{"compound": "NbRh5Zn2", "space_group": "I4/mmm", "method": "r²SCAN", "E_hull [meV per atom]": 21, "cohesion energy [eV/atom]": 5.06, "DOS at the Fermi level [per eV per atom]": 0.53, "γ_band [mJ/(mol K²)]": 10.00, "mass density [g/cm3]": 11.01}
{"compound": "Mg5Pt4Ga", "space_group": "P4/mmm", "method": "r²SCAN", "E_hull [meV per atom]": 85, "cohesion energy [eV/atom]": 4.16, "DOS at the Fermi level [per eV per atom]": 0.32, "γ_band [mJ/(mol K²)]": 7.5, "mass density [g/cm3]": 10.11, "formation energy per atom including spin-orbit coupling [eV/atom]": -0.711}
{"compound": "MnFe2Pt5", "space_group": "Cmmm", "method": "r²SCAN", "E_hull [meV per atom]": 14, "cohesion energy [eV/atom]": 5.54, "DOS at the Fermi level [per eV per atom]": 0.52, "γ_band [mJ/(mol K²)]": 9.76, "mass density [g/cm3]": 16.35, "formation energy per atom including spin-orbit coupling [eV/atom]": -0.396}
{"compound": "YCu2P2", "space_group": "P-3m1", "method": "r²SCAN", "E_hull [meV per atom]": 0.0, "cohesion energy [eV/atom]": 4.57, "DOS at the Fermi level [per eV per atom]": 0.46, "γ_band [mJ/(mol K²)]": 5.45, "mass density [g/cm3]": 5.49}
{"compound": "Ca2Zn4Ga3Sn", "space_group": "P-4m2", "method": "r²SCAN", "E_hull [meV per atom]": 44, "cohesion energy [eV/atom]": 2.55, "DOS at the Fermi level [per eV per atom]": 0.29, "γ_band [mJ/(mol K²)]": 6.9, "mass density [g/cm3]": 5.61, "formation energy per atom including spin-orbit coupling [eV/atom]": -0.368}
{"compound": "ZrTi3N4", "space_group": "Cmmm", "method": "r²SCAN", "Cv(50 K) [J/(mol K)]": 11.2, "Cv(100 K) [J/(mol K)]": 51.2, "Cv(200 K) [J/(mol K)]": 116.0, "Cv(298 K) [J/(mol K)]": 151.2, "Cv(600 K) [J/(mol K)]": 184.8, "Cv(1000 K) [J/(mol K)]": 194.4}
{"compound": "Pr2Rh3Ge", "space_group": "R-3m", "method": "r²SCAN", "E_hull [meV per atom]": 9, "DOS at the Fermi level [per eV per atom]": 0.52, "γ_band [mJ/(mol K²)]": 7.32, "mass density [g/cm3]": 9.78}
{"compound": "NbMn8Ni3", "space_group": "P3m1", "method": "PBEsol+DMFT", "coefficient of the T-linear term in the electronic heat capacity [mJ/(mol K²)]": 70.18}
{"compound": "Rh2GaP", "space_group": "P21/c", "method": "r²SCAN", "E_hull [meV per atom]": 17, "cohesion energy [eV/atom]": 5.02, "DOS at the Fermi level [per eV per atom]": 0.34, "γ_band [mJ/(mol K²)]": 3.24, "mass density [g/cm3]": 8.80}
{"compound": "post-perovskite CaIrO3", "method": "r2SCAN, harmonic, at constant volume", "r²SCAN-calculated harmonic lattice heat capacity Cv at 298 K [J/(mol K)]": 96.0}
{"compound": "VMnGe", "space_group": "Pnma", "method": "r²SCAN", "E_hull [meV per atom]": 30, "cohesion energy [eV/atom]": 4.20, "DOS at the Fermi level [per eV per atom]": 0.32, "γ_band [mJ/(mol K²)]": 2.25, "mass density [g/cm3]": 6.93}
{"compound": "Hf2Ru", "space_group": "I4/mmm", "system": "lattice fixed to that of Nb2Ru", "method": "PBEsol+DMFT", "coefficient of the T-linear term in the electronic heat capacity [mJ/(mol K²)]": 5.793}
{"compound": "BeCd2S2Se", "space_group": "Imm2", "method": "PBEsol", "lowest zone-centre optic mode frequency (negative when imaginary) [cm⁻¹]": 43.17, "average linear thermal expansion coefficient at room temperature [10⁻⁶/K]": 4.719, "average Grüneisen parameter at room temperature": 0.550, "Cp at room temperature [J/(mol K)]": 134.34, "S(298.15 K) [J/(mol K)]": 192.96}
{"compound": "Zr2PdSi2", "space_group": "P4/mbm", "method": "PBEsol+DMFT", "coefficient of the T-linear term in the electronic heat capacity [mJ/(mol K²)]": 5.495}
{"compound": "Zr2VRu5B2", "space_group": "P4/mbm", "method": "r²SCAN", "E_hull [meV per atom]": 0.0, "cohesion energy [eV/atom]": 6.68, "DOS at the Fermi level [per eV per atom]": 0.30, "γ_band [mJ/(mol K²)]": 7.0, "mass density [g/cm3]": 9.51}
{"compound": "W4Cr5", "space_group": "I4/mmm", "method": "r²SCAN", "E_hull [meV per atom]": 160, "cohesion energy [eV/atom]": 5.32, "DOS at the Fermi level [per eV per atom]": 0.27, "γ_band [mJ/(mol K²)]": 5.76, "mass density [g/cm3]": 13.02, "formation energy per atom including spin-orbit coupling [eV/atom]": 0.168}